Calculated properties

## PuRhBi (F-43m, cubic)
r2SCAN results
unit cell volume (12 atoms): 298.2 Å³

## SrCdF$_4$ (I4$_1$/a, tetragonal)
HSE06 results
unit cell volume: 364.5 Å³
number of formula units Z: 4